[DFT-r2SCAN] rhombohedral Sn₅Ge₂Si₃ (space group R3m, rhombohedral): unit cell volume (hexagonal axes) = 838.1 Å³, number of formula units Z = 3, volume per atom = 27.94 Å³
[BEEF-vdW] orthorhombic NbInPb (space group Cmcm, orthorhombic): unit cell volume = 273.8 Å³, number of formula units Z = 4
[DFT-r2SCAN] monoclinic ZnMoO₄ (space group C2/m, monoclinic): unit cell volume (Z = 8) = 643.2 Å³, volume per atom = 13.40 Å³
[PBE+D3(BJ)] CuSnO2 (space group P4mm): unit cell volume (4 atoms) = 61.34 Å³
[DFT-PBEsol] trigonal Y₂InN₃ (space group P3̄m1, trigonal): unit cell volume = 82.08 Å³, number of formula units Z = 1
[DFT-PBEsol] tetragonal W₃MoO₁₂ (space group P4, tetragonal): unit cell volume = 216.2 Å³, number of atoms in the cell = 16, volume per atom = 13.51 Å³
[DFT-PBEsol] tetragonal Pb₂CdS₃ (space group I4/mmm, tetragonal): unit cell volume (Z = 2) = 287.9 Å³
[B3LYP] monoclinic Sb₂O₅ (space group C2/c, monoclinic): unit cell volume = 332.4 Å³, number of atoms in the cell = 28
[PET-MAD-S 1.6 (machine-learned potential)] orthorhombic Sr₃Cu₂Sn₂ (space group Immm, orthorhombic): unit cell volume = 414.4 Å³, number of atoms in the cell = 14
[DFT-PBE] trigonal ScAl₂BSb₄ (space group P3m1, trigonal): unit cell volume (8 atoms) = 227.7 Å³
[DFT-PBEsol] NbV4W (space group F-43m): unit cell volume = 342.4 Å³, number of formula units Z = 4
[PET-OMAD-S (machine-learned potential)] trigonal Ga₃PAsSb (space group P3m1, trigonal): unit cell volume (6 atoms) = 141.7 Å³, volume per atom = 23.62 Å³
[DFT-PBEsol] Au4Cd2Sn3BiSb2 (space group I-42m): unit cell volume = 589.9 Å³, number of formula units Z = 2, volume per atom = 24.58 Å³
[PET-OMat-S (machine-learned potential)] monoclinic Fe₆PtNi₂ (space group C2/m, monoclinic): unit cell volume = 217.2 Å³, number of atoms in the cell = 18
[DFT-PBE] cubic MoAg (space group Pm3̄m, cubic): unit cell volume (2 atoms) = 33.42 Å³, volume per atom = 16.71 Å³
[SevenNet-l3i5 (machine-learned potential)] GdAlO₃ perovskite (space group Pnma, orthorhombic): unit cell volume (Z = 4) = 213.1 Å³